Simulation summary

orthorhombic Ni$_{3}$O$_{4}$ [Cmmm] / r²SCAN (remark: not the ground state; doubtful) / volume of the unit cell: 131.4 Å³ / number of atoms in the cell: 14 / volume per atom: 9.386 Å³
tetragonal TaNbAl$_{6}$ [P4/mmm] / GGA-PBEsol / volume of the unit cell: 124.9 Å³ / number of formula units Z: 1
trigonal CsSrGaCl$_{6}$ [P312] / MACE-MPA-0+D3(BJ) (machine-learned potential) / volume of the unit cell (9 atoms): 312.6 Å³
VGaO2 [R-3m] / MACE-MPA-0 (machine-learned potential) (remark: doubtful: it relaxed to a cell whose proportions differ from the given one's by over 8%) / volume of the unit cell (hexagonal axes, 12 atoms): 151.7 Å³ / volume per atom: 12.64 Å³
IrGa2Sn [Cmcm] / r²SCAN / volume of the unit cell: 283.7 Å³ / number of formula units Z: 4
rhombohedral Fe$_{3}$SeO$_{6}$ [R3] / PET-OMat-S (machine-learned potential) / volume of the unit cell (hexagonal axes, Z = 3): 339.4 Å³
monoclinic LuCd$_{4}$O(BO$_{3}$)$_{3}$ [Cm] / revPBE / volume of the unit cell: 450.0 Å³ / number of atoms in the cell: 36
Sc3Rh4Zn5 [P-3m1] / r²SCAN / volume of the unit cell (12 atoms): 181.8 Å³
trigonal KLiSO [P3m1] / PBE+D3 / volume of the unit cell (8 atoms): 165.1 Å³
hexagonal Co$_{2}$RhSb$_{3}$ [P6$_{3}$/mcm] / r2SCAN+rVV10 / volume of the unit cell (Z = 2): 208.2 Å³
monoclinic SrSe$_{3}$ [Pc] / r²SCAN / volume of the unit cell (Z = 2): 232.5 Å³ / volume per atom: 29.06 Å³
orthorhombic NbWCo$_{3}$Ni$_{3}$ [Amm2] / PET-OMat-S (machine-learned potential) / volume of the unit cell (Z = 2): 190.7 Å³